MgTe2Zr in P63/mmc, No. 194 by MACE-MPA-0+D3(BJ) (machine-learned potential) => bulk modulus B0 74 GPa
FeB-type GeZr by DFT (LDA) => bulk modulus B0 144 GPa